| compound | symmetry | functional | result |
|---|---|---|---|
| Y4Ni3Cu | Pmm2 | r2SCAN | shear modulus 22.0 GPa; E-modulus 60.3 GPa; Poisson coefficient 0.37; theoretical density 6.06 g/cc; K 76.5 GPa; universal elastic anisotropy index 0.75 |
| monoclinic O$_{12}$W$_{2}$Y$_{5}$ | C2/m | r2SCAN+U | shear modulus 78.9 GPa; E-modulus 206 GPa; Poisson coefficient 0.30; theoretical density 6.63 g/cc; K 173 GPa; universal elastic anisotropy index 0.34 |
| MnRuAl2 | P4/mmm | r2SCAN | shear modulus 108 GPa; E-modulus 261 GPa; Poisson coefficient 0.21; theoretical density 6.38 g/cc; K 150 GPa; universal elastic anisotropy index 0.30 |
| hexagonal CuDySn | P6$_{3}$mc | r2SCAN | shear modulus 59.0 GPa; E-modulus 144 GPa; Poisson coefficient 0.22; theoretical density 8.96 g/cc; K 84.9 GPa; universal elastic anisotropy index 0.16 |
| tetragonal CoNPtSr$_{2}$ | P4/mmm | r2SCAN | shear modulus 40.4 GPa; E-modulus 103 GPa; Poisson coefficient 0.28; theoretical density 7.28 g/cc; K 75.5 GPa; universal elastic anisotropy index 1.4 |
| rhombohedral B$_{2}$GeO$_{6}$Zn | R-3 | r2SCAN | shear modulus 91 GPa; E-modulus 235 GPa |
| Li3MnO4 | Pmn21 | r2SCAN | shear modulus 35 GPa; E-modulus 90 GPa |
| tetragonal Ag$_{3}$La$_{2}$Sr | P4/mmm | r2SCAN | shear modulus 18.5 GPa; E-modulus 48.6 GPa; Poisson coefficient 0.32; theoretical density 6.70 g/cc; K 44.5 GPa; universal elastic anisotropy index 0.07 |
| MgCr2F12 | P-1 | r2SCAN+U+rVV10 | shear modulus 15.8 GPa; E-modulus 38.4 GPa; Poisson coefficient 0.21; theoretical density 3.36 g/cc; K 21.9 GPa; universal elastic anisotropy index 1.1 |
| trigonal NaPd$_{2}$Te$_{3}$ | P-3m1 | r2SCAN+rVV10 | shear modulus 14 GPa; E-modulus 36 GPa |
| cubic Co$_{12}$CuMnSn$_{7}$Zr$_{7}$ | F-43m | PBEsol | shear modulus 76 GPa; E-modulus 196 GPa |
| triclinic CoFO$_{4}$S | P-1 | r2SCAN+rVV10 | shear modulus 35 GPa; E-modulus 87 GPa |